cubic barium fluoride | GW (G0W0 from PBE) | computed energy band gap: 9.7 eV; vs measured: band gap = 10.5 eV
Mg3ZnS4 (Pm-3m), -2.25% equibiaxial strain in (001) | GGA-PBE | computed energy band gap: 0.2 eV